DFT results

- Mg3BN3 [P4/mmm], Li on Mg's site, site 2h at 0.5 0.5 0.26: DD-RSH-CAM (remark: further charges may be stable) (0/-1) level relative to the valence band maximum 0.89 eV, (0/-1) level's depth below the conduction band minimum 0.98 eV